Calculated properties

When IrB (F-43m) is calculated with HSE06, the total magnetic moment per formula unit is 0.00 μB.
When ScSe5 (Cmcm) is calculated with r2SCAN+D4, the total magnetic moment per formula unit is 0.00 μB.
When BaPb2Co3Ge3O12 (P6_3) is calculated with r2SCAN+U (remark: the magnetic order is undecided), the total magnetic moment per formula unit is 0.00 μB.
When K3Cr2P3S12 (P2_1/c) is calculated with BEEF-vdW (remark: it relaxed far from the starting structure; in its own antiferromagnetic order), the total magnetic moment per formula unit is 0.00 μB.
We ran r2SCAN on monoclinic V2O3 and found that its total magnetic moment per formula unit is 0.00 μB.
We ran r2SCAN+rVV10 on Hg2SiF6 (P2_12_12_1) and found that its total magnetic moment per formula unit is 0.00 μB.
When Cs2Tl3I6Br (P4mm) is calculated with r2SCAN+rVV10, the total magnetic moment per formula unit is 0.00 μB.
We ran r2SCAN on ZnTiN2 (I-42d) and found that its total magnetic moment per formula unit is 0.00 μB.
We ran MGGAC on BaFePtP2 (F222) and found that its total magnetic moment per formula unit is 0.00 μB.
When SrBi2SiO6 (P21/c) is calculated with r2SCAN, the total magnetic moment per formula unit is 0.00 μB.
When ScGa3P4 (I-42m) is calculated with r2SCAN+rVV10, the total magnetic moment per formula unit is 0.00 μB.
When Mn3B4 (Immm) is calculated with r2SCAN, the total magnetic moment per formula unit is 7.04 μB.